Y<sub>5</sub>GaTe<sub>5</sub> (C2/m) by DFT-r2SCAN → free path beyond which half of the heat is carried at 300 K by the Boltzmann equation in r2SCAN 22.6 nm, share of the heat-carrying phonons' scattering that is by four-phonon collisions at 300 K by the Boltzmann equation in r2SCAN 11.3 %
Br6IrMn (C2/m, no. 12) by r2SCAN+rVV10 → free path beyond which half of the heat is carried at 300 K by the Boltzmann equation in r2SCAN 30.6 nm, share of the heat-carrying phonons' scattering that is by four-phonon collisions at 300 K by the Boltzmann equation in r2SCAN 18.0 %